Calculated properties

compound	symmetry	method	result
ScCdRbSe₃	P2₁/m	r2SCAN+rVV10 shifted to the HSE06 gap	real part of the refractive index at 589 nm with the electric field 31° off the a axis 2.40; nb(589 nm) 2.62; principal refractive index at 589 nm (axis inclined 50° to c) 2.70
RuAs₄	C222₁	r2SCAN+D3(BJ)	mh* (harmonic average over directions) 0.482 m_e